DFT results

When hafnium zirconium vanadium nitride (HfZr2VN4) [P-6m2, hexagonal] is calculated with DFT (PBEsol), the unit cell volume is 86.76 Å³ and the number of atoms in the cell is 8.
When Ag2CrI6O18 [R-3, rhombohedral] is calculated with PBE+U, the unit cell volume (hexagonal axes) is 1247 Å³ and the number of atoms in the cell is 81.
When CaIn2Te2S2 [C2] is calculated with DFT (PBEsol), the unit cell volume is 400.9 Å³ and the number of atoms in the cell is 14.
We ran r²SCAN+rVV10 on BiIO6 [R3, rhombohedral] and found that its unit cell volume (hexagonal axes) is 350.4 Å³ and its number of formula units Z is 3.
We ran r2SCAN meta-GGA on scandium platinum silicide (ScPtSi) [P-6m2, hexagonal] and found that its unit cell volume is 99.90 Å³ and its number of formula units Z is 2.
When BaMgSi [P4/nmm] is calculated with r2SCAN meta-GGA, the unit cell volume is 169.9 Å³, the number of formula units Z is 2 and the volume per atom is 28.32 Å³.
When Y2Pd2Pb intermetallic [P4/mbm, tetragonal] is calculated with DFT (PBEsol), the unit cell volume is 217.9 Å³ and the number of atoms in the cell is 10.
We ran r²SCAN+SOC on AlRh intermetallic [Cmmm, orthorhombic] and found that its unit cell volume is 52.81 Å³ and its number of atoms in the cell is 4.
When Pt7Ag intermetallic [Fm-3m, cubic] is calculated with DFT (PBE), the unit cell volume is 505.0 Å³, the number of atoms in the cell is 32 and the volume per atom is 15.78 Å³.
When titanium cobalt germanide (TiCoGe) [P-62m, hexagonal] is calculated with r2SCAN meta-GGA, the unit cell volume (9 atoms) is 122.9 Å³.
We ran MACE-MPA-0 (machine-learned potential) on LaYAu4 intermetallic [P4/mmm, tetragonal] and found that its unit cell volume (Z = 1) is 137.8 Å³ and its volume per atom is 22.97 Å³.
We ran DFT-LDA on sodium sulfide [Fm-3m, cubic] and found that its unit cell volume (12 atoms) is 260.5 Å³.